We ran r2SCAN on HfS2 (P21/m) (at 300 K) and found that its a-axis phonon thermal conductivity κ<sub>ph</sub> is 6.0 W/m-K, its LTC along the b-axis is 10 W/m-K and its phonon thermal conductivity parallel to c is 11 W/m-K.
When trigonal NaNiIO<sub>6</sub> (#149) (600 K) is calculated with r2SCAN, the phononic part of the thermal conductivity is 5.8 W/m-K, the phonon thermal conductivity of the isotopically pure crystal is 5.9 W/m-K, the lattice thermal conductivity κ<sub>L</sub> for 100 nm grains is 4.7 W/m-K, the phononic thermal diffusivity is 1.9 mm²/s, the heat capacity at constant volume (C<sub>v</sub>) is 3.09 MJ/(m³ K) and the specific-heat-weighted anharmonic phonon linewidth in percent of frequency is 2.5.
When monoclinic Mn<sub>2</sub>HfSe<sub>6</sub> (#12) (600 K) is calculated with r²SCAN+rVV10, the phononic part of the thermal conductivity is 3.2 W/m-K, the phonon thermal conductivity of the isotopically pure crystal is 3.2 W/m-K, the lattice thermal conductivity κ<sub>L</sub> for 100 nm grains is 2.3 W/m-K, the phononic thermal diffusivity is 1.8 mm²/s, the heat capacity at constant volume (C<sub>v</sub>) is 1.81 MJ/(m³ K) and the specific-heat-weighted anharmonic phonon linewidth in percent of frequency is 2.4.
We ran r2SCAN on orthorhombic lithium thiogallate (600 K) and found that its a-axis phonon thermal conductivity κ<sub>ph</sub> is 5.0 W/m-K, its LTC along the b-axis is 4.7 W/m-K and its phonon thermal conductivity parallel to c is 5.8 W/m-K.
When monoclinic MgAl<sub>2</sub>TeS<sub>6</sub> (#15) (300 K) is calculated with r2SCAN, the a-axis phonon thermal conductivity κ<sub>ph</sub> is 2.7 W/m-K, the LTC along the b-axis is 2.6 W/m-K and the phonon thermal conductivity parallel to c is 3.3 W/m-K.
We ran r2SCAN on triclinic Ba<sub>2</sub>PN<sub>3</sub> (#2) (300 K) and found that its phononic part of the thermal conductivity is 1.8 W/m-K, its phonon thermal conductivity of the isotopically pure crystal is 1.8 W/m-K, its lattice thermal conductivity κ<sub>L</sub> for 100 nm grains is 1.5 W/m-K, its phononic thermal diffusivity is 1.0 mm²/s, its heat capacity at constant volume (C<sub>v</sub>) is 1.80 MJ/(m³ K) and its specific-heat-weighted anharmonic phonon linewidth in percent of frequency is 3.1.
When orthorhombic BaSc<sub>2</sub>S<sub>4</sub> (#62) (600 K) is calculated with r2SCAN, the a-axis phonon thermal conductivity κ<sub>ph</sub> is 1.4 W/m-K, the LTC along the b-axis is 2.7 W/m-K and the phonon thermal conductivity parallel to c is 1.3 W/m-K.
When orthorhombic YCrWO<sub>6</sub> (#33) (600 K) is calculated with r²SCAN+U, the phononic part of the thermal conductivity is 4.1 W/m-K, the phonon thermal conductivity of the isotopically pure crystal is 4.2 W/m-K, the lattice thermal conductivity κ<sub>L</sub> for 100 nm grains is 3.2 W/m-K, the phononic thermal diffusivity is 1.2 mm²/s, the heat capacity at constant volume (C<sub>v</sub>) is 3.31 MJ/(m³ K) and the specific-heat-weighted anharmonic phonon linewidth in percent of frequency is 2.8.
When WTeSe (C2/m) (at 600 K) is calculated with r²SCAN+rVV10 (remark: metallic, and in good metals electrons carry most of the heat; the lattice part leaves out scattering by electrons, so may be too high), the a-axis phonon thermal conductivity κ<sub>ph</sub> is 1.9 W/m-K, the LTC along the b-axis is 4.9 W/m-K and the phonon thermal conductivity parallel to c is 8.3 W/m-K.
When orthorhombic NbO<sub>2</sub>I (#62) (300 K) is calculated with r²SCAN+rVV10, the a-axis phonon thermal conductivity κ<sub>ph</sub> is 1.2 W/m-K, the LTC along the b-axis is 11 W/m-K and the phonon thermal conductivity parallel to c is 12 W/m-K.
We ran r2SCAN on orthorhombic BaSbO<sub>2</sub>Cl (#63) (300 K) and found that its phononic part of the thermal conductivity is 4.1 W/m-K, its phonon thermal conductivity of the isotopically pure crystal is 4.1 W/m-K, its lattice thermal conductivity κ<sub>L</sub> for 100 nm grains is 3.1 W/m-K, its phononic thermal diffusivity is 2.4 mm²/s, its heat capacity at constant volume (C<sub>v</sub>) is 1.71 MJ/(m³ K) and its specific-heat-weighted anharmonic phonon linewidth in percent of frequency is 2.4.
When hexagonal Y<sub>3</sub>MgAlS<sub>7</sub> (#173) (300 K) is calculated with r2SCAN, the phononic part of the thermal conductivity is 2.0 W/m-K, the phonon thermal conductivity of the isotopically pure crystal is 2.0 W/m-K, the lattice thermal conductivity κ<sub>L</sub> for 100 nm grains is 1.4 W/m-K, the phononic thermal diffusivity is 1.1 mm²/s, the heat capacity at constant volume (C<sub>v</sub>) is 1.77 MJ/(m³ K) and the specific-heat-weighted anharmonic phonon linewidth in percent of frequency is 1.9.